First-principles data

We ran HSE06 with spin–orbit coupling on hole-type charge carriers in W2NiB2 (space group Immm, #71) and found that its Seebeck coefficient (1e+18 cm⁻³ doping, 600 K) is 1 uV/K, its Seebeck coefficient (1e+19 cm⁻³ doping, 600 K) is 2 uV/K, its Seebeck coefficient (1e+20 cm⁻³ doping, 600 K) is 12 uV/K and its Seebeck coefficient (1e+21 cm⁻³ doping, 600 K) is 74 uV/K. We ran HSE06 with spin–orbit coupling on electrons in Li2SiO3 (space group Cmc21) and found that its Seebeck coefficient (1e+18 cm⁻³ doping, 600 K) is -508 uV/K, its Seebeck coefficient (1e+19 cm⁻³ doping, 600 K) is -312 uV/K and its Seebeck coefficient (1e+20 cm⁻³ doping, 600 K) is -135 uV/K. We ran r2SCAN with spin–orbit coupling on hole-type charge carriers in magnesium metaphosphate (MgP2O6) (space group C2/c, #15) and found that its Seebeck coefficient (1e+18 cm⁻³ doping, 600 K) is 760 uV/K, its Seebeck coefficient (1e+19 cm⁻³ doping, 600 K) is 562 uV/K, its Seebeck coefficient (1e+20 cm⁻³ doping, 600 K) is 363 uV/K and its Seebeck coefficient (1e+21 cm⁻³ doping, 600 K) is 160 uV/K. When CB electrons in silver metasilicate (Ag2SiO3) (space group P212121, #19) is calculated with r2SCAN with spin–orbit coupling (remark: The undoped crystal's own electrons and holes change the coefficient by 10 μV/K or more up to 10¹⁸ per cm³ at 900 K, and the second set's often at heavier doping and lower temperature too. Those values hang on the gap, and on giving electrons and holes the same relaxation time. r2SCAN usually makes a gap too narrow. HSE06 gives these bands a gap of 2.00 eV), the Seebeck coefficient (1e+18 cm⁻³ doping, 600 K) is -496 uV/K, the Seebeck coefficient (1e+19 cm⁻³ doping, 600 K) is -300 uV/K and the Seebeck coefficient (1e+20 cm⁻³ doping, 600 K) is -126 uV/K. We ran HSE06 with spin–orbit coupling on hole-type charge carriers in Sb8Te9 (space group R-3m, #166) and found that its Seebeck coefficient (1e+19 cm⁻³ doping, 600 K) is 27 uV/K, its Seebeck coefficient (1e+20 cm⁻³ doping, 600 K) is 86 uV/K and its Seebeck coefficient (1e+21 cm⁻³ doping, 600 K) is 53 uV/K. When hole-type charge carriers in alpha-triphosphorus pentanitride (space group C2/c, #15) is calculated with r2SCAN with spin–orbit coupling, the Seebeck coefficient (1e+18 cm⁻³ doping, 600 K) is 599 uV/K, the Seebeck coefficient (1e+19 cm⁻³ doping, 600 K) is 402 uV/K and the Seebeck coefficient (1e+20 cm⁻³ doping, 600 K) is 215 uV/K. We ran r2SCAN with spin–orbit coupling on holes in Ba2InSbS5 (space group Cmc21) and found that its Seebeck coefficient (1e+18 cm⁻³ doping, 600 K) is 643 uV/K, its Seebeck coefficient (1e+19 cm⁻³ doping, 600 K) is 445 uV/K, its Seebeck coefficient (1e+20 cm⁻³ doping, 600 K) is 251 uV/K and its Seebeck coefficient (1e+21 cm⁻³ doping, 600 K) is 73 uV/K. We ran r2SCAN with spin–orbit coupling on holes in C (space group Fd-3m) and found that its Seebeck coefficient (1e+18 cm⁻³ doping, 600 K) is 614 uV/K, its Seebeck coefficient (1e+19 cm⁻³ doping, 600 K) is 416 uV/K, its Seebeck coefficient (1e+20 cm⁻³ doping, 600 K) is 224 uV/K and its Seebeck coefficient (1e+21 cm⁻³ doping, 600 K) is 74 uV/K. When CB electrons in K2Sn2S5 (space group C2/c, #15) is calculated with HSE06 with spin–orbit coupling, the Seebeck coefficient (1e+18 cm⁻³ doping, 600 K) is -588 uV/K, the Seebeck coefficient (1e+19 cm⁻³ doping, 600 K) is -394 uV/K, the Seebeck coefficient (1e+20 cm⁻³ doping, 600 K) is -218 uV/K and the Seebeck coefficient (1e+21 cm⁻³ doping, 600 K) is -69 uV/K. We ran r2SCAN with spin–orbit coupling on CB electrons in MgAl2Se4 (space group I-4, #82) and found that its Seebeck coefficient (1e+18 cm⁻³ doping, 600 K) is -532 uV/K, its Seebeck coefficient (1e+19 cm⁻³ doping, 600 K) is -338 uV/K, its Seebeck coefficient (1e+20 cm⁻³ doping, 600 K) is -173 uV/K and its Seebeck coefficient (1e+21 cm⁻³ doping, 600 K) is -63 uV/K. When hole-type charge carriers in Cu2Al2SeS3 (space group C2, #5) is calculated with r2SCAN with spin–orbit coupling, the Seebeck coefficient (1e+18 cm⁻³ doping, 600 K) is 695 uV/K, the Seebeck coefficient (1e+19 cm⁻³ doping, 600 K) is 498 uV/K, the Seebeck coefficient (1e+20 cm⁻³ doping, 600 K) is 309 uV/K and the Seebeck coefficient (1e+21 cm⁻³ doping, 600 K) is 163 uV/K. We ran r2SCAN with spin–orbit coupling on hole-type charge carriers in Ba3MoO6 (space group P21/c, #14) (remark: The holes are so heavy that they may hop rather than move in bands, which the calculation assumes) and found that its Seebeck coefficient (1e+18 cm⁻³ doping, 600 K) is 804 uV/K, its Seebeck coefficient (1e+19 cm⁻³ doping, 600 K) is 606 uV/K, its Seebeck coefficient (1e+20 cm⁻³ doping, 600 K) is 408 uV/K and its Seebeck coefficient (1e+21 cm⁻³ doping, 600 K) is 208 uV/K.